Computed values

When NiCoO$_2$ (R$\bar{3}$m, No. 166) (temperature: 300, grain: 20) is calculated with Boltzmann equation in r2SCAN+U, the r2SCAN+U BTE mode-averaged phonon linewidth normalized by frequency at 300 K is 1.80 % and the relative contribution of phonon coherences to the lattice thermal conductivity at 300 K (BTE, r2SCAN+U) is 1.00 %.